Simulation summary

Crystal, Space group, Case, Functional, Remark, Result
NaGe6As6, C2/m, -, r2SCAN, "metallic, and in good metals electrons carry most of the heat", bulk over shear modulus 1.91; longitudinal sound speed 3.15 km/s; transverse sound speed 1.75 km/s; mean sound speed 1.95 km/s; Debye temperature 201 K; minimum lattice thermal conductivity 0.44 W/(m K)
triclinic In2Al3PAs4, P1, "As_i (q = 0), 30-atom cell", AM05, doubtful, net spin moment of the cell 0.466 μB; largest spin moment on one atom 0.084 μB
tetragonal CuAl3P2Se2, P-4m2, "Cu_Al, site 1d at 0 0 0.5, in the growth that favours it most", r²SCAN with HSE06 band edges, further charges may be stable, formation energy with Fermi level at valence band top (charge -2) 2.73 eV
tetragonal Ba2CaCeGd2Cu2Ti2O14, P4mm, -, r²SCAN+U, -, energy of formation -3.08 eV/atom
orthorhombic BaAl4S7, Pmn21, -, r2SCAN, -, elastic constant (C44) 20.3 GPa; elastic constant (C55) 18.7 GPa; elastic constant (C66) 15.8 GPa
monoclinic Rb2SiS3, C2/m, -, "derived from HSE06, and from the study of self-trapping (r²SCAN, with the carrier's self-interaction removed), with any spin-orbit correction", -, "calculated band gap, with any spin-orbit shift, less the depth of the self-trapped hole's level 2.56 eV"
monoclinic HfTeS4, C2/m, -, r²SCAN+rVV10, -, mean Bader basin volume (Hf) 12.4 Å³; mean Bader basin volume (Te) 18.9 Å³; mean Bader basin volume (S) 27.6 Å³
"amorphous La2O3–SiO2 (37.9 mol% La2O3, 62.1 mol% SiO2)", -, -, r²SCAN+rVV10, a learned potential made the glass; this method failed its lab check; its conductivities tend to be low, Allen-Feldman thermal conductivity (600 K) 0.707 W/(m K)
cubic Ca2PtPd, Fm-3m, -, PBEsol, -, lowest optical phonon at the zone centre (negative if imaginary) 70.82 cm⁻¹
cubic CaCu3Ir4O12, Im-3, -, HSE06, -, sizes of the largest moments within atomic spheres (Cu) 0.69 μB; sizes of the largest moments within atomic spheres (Ir) 0.45 μB
VMoO5, P4/n, Mo 3d5/2 core level, HSE06, -, binding energy from the valence band top 229.42 eV
orthorhombic CaLaGa3O7, Cmm2, -, HSE06, -, calculated least direct gap 5.02 eV; calculated band gap with spin-orbit coupling 5.02 eV